Simulation summary

PET-OMat, anharmonic (SCPH), at 300 K, on a structure that the potential relaxed and DFT didn't gives K2Dy3O(BO3)3 [Cm] (temperature: 300) a volume at 300 K by SCPH in a learned potential of 13.80 Å³ per atom and a vibrational entropy at 300 K by SCPH in a learned potential of 369 J/(mol K).
PET-OMAD, anharmonic (SCPH), at 300 K (on a structure that the potential relaxed and DFT didn't) gives Sn$_4$BaTe$_5$ [Immm] (temperature: 300) a volume at 300 K by SCPH in a learned potential of 34.15 Å³ per atom and a vibrational entropy at 300 K by SCPH in a learned potential of 519 J/(mol K).